We ran r2SCAN meta-GGA on ordered Mg₀.₂₅Cd₀.₂₅Zn₀.₅Te₀.₅S₀.₅ (P2, no. 3) and found that its cell volume (8 atoms) is 209.9 Å³.

When BN (F-43m) is calculated with r2SCAN0, the conventional cell volume is 46.24 Å³, the number of atoms in the cell is 8 and the volume per atom is 5.780 Å³.

We ran r2SCAN meta-GGA on Ba2SbNbTe6 (P-3m1) and found that its cell volume V (10 atoms) is 370.1 Å³.

We ran r2SCAN meta-GGA on Mn₂TlAsTe (Cmcm, no. 63) and found that its unit cell volume is 526.0 Å³, its number of atoms in the cell is 20 and its volume per atom is 26.30 Å³.

When MnCo2Al4 (P4/mmm) is calculated with r2SCAN meta-GGA, the unit-cell volume is 93.73 Å³, the number of formula units Z is 1 and the volume per atom is 13.39 Å³.

We ran r2SCAN meta-GGA on NaTaO2F2 (Pnc2) and found that its conventional cell volume is 156.7 Å³, its number of atoms in the cell is 12 and its volume per atom is 13.06 Å³.

When HfZrSnSe₆ (R3, no. 146) is calculated with rVV10, the cell volume (hexagonal axes) is 716.6 Å³, the number of atoms in the cell is 27 and the volume per atom is 26.54 Å³.

When Pb₂CGe (R3m, no. 160) is calculated with DFT (PBEsol), the unit cell volume (hexagonal axes, Z = 6) is 591.7 Å³ and the volume per atom is 24.66 Å³.